[DFT-r2SCAN] Ti2Fe4AlSb (titanium iron aluminum antimonide) (P4/mmm, #123): unit cell volume (8 atoms) = 101.0 Å³
[DFT-PBEsol] Pb3S2Se (I4/mmm, #139): unit cell volume = 319.4 Å³, number of formula units Z = 2, volume per atom = 26.62 Å³
[DFT-PBEsol] Sr2Pd4Si3 (strontium palladium silicide) (I-4m2, #119): unit cell volume = 351.3 Å³, number of atoms in the cell = 18
[DFT-r2SCAN] delafossite palladium cobalt oxide: unit cell volume (hexagonal axes, 12 atoms) = 122.8 Å³
[DFT-r2SCAN] lanthanum monosilicate (C2/c, #15): unit cell volume = 1561 Å³, number of formula units Z = 12
[r2SCAN+rVV10] Ga4GeTe7 (P-3m1, #164): unit cell volume (12 atoms) = 327.1 Å³
[DFT-PBEsol] intermetallic Nb2Ta3 (C2/m, #12): unit cell volume = 176.1 Å³, number of formula units Z = 2
[DFT-r2SCAN] Bi5SbAs3Se3 (Cm, #8): unit cell volume (Z = 2) = 657.6 Å³, volume per atom = 27.40 Å³
[DFT-PBEsol] TlBiO3 (thallium bismuth oxide) (Pm-3m, #221): unit cell volume (5 atoms) = 76.49 Å³
[PET-OMAD-S (machine-learned potential)] ScBN2 (P3m1, #156): unit cell volume (4 atoms) = 39.98 Å³
[DFT-r2SCAN] Ag2CdSiS4 (Pmn21): unit cell volume (Z = 2) = 355.5 Å³, volume per atom = 22.22 Å³
[DFT-PBEsol] Zr2O (P-3m1): unit cell volume (Z = 1) = 47.15 Å³
[DFT-PBEsol] CaPdCl4 (calcium palladium chloride) (I4/mcm, #140): unit cell volume = 541.7 Å³, number of atoms in the cell = 24
[MACE-MPA-0 (machine-learned potential)] intermetallic TaW2Ti4Nb2 (C2/m, #12): unit cell volume (18 atoms) = 308.5 Å³, volume per atom = 17.14 Å³
[r2SCAN0] Sr8Ca7CuO16 (Fmmm): unit cell volume (Z = 4) = 1957 Å³
[PET-OMAD-S (machine-learned potential)] Hf5TiCuTe2 (hafnium titanium copper telluride) (Amm2, #38): unit cell volume (18 atoms) = 356.0 Å³